DFT results

CuGaSi2N4 (I-4)
functional: r²SCAN
total spin moment per formula unit: 0.00 μB

FePt3Zn2 (P4/mmm)
functional: HSE
total spin moment per formula unit: 4.07 μB

BaSrIn2Se5 (P21/c)
functional: r²SCAN
total spin moment per formula unit: 0.00 μB

wolframite-type GaTaO4 (P2/c)
functional: GGA-PBE
total spin moment per formula unit: 0.00 μB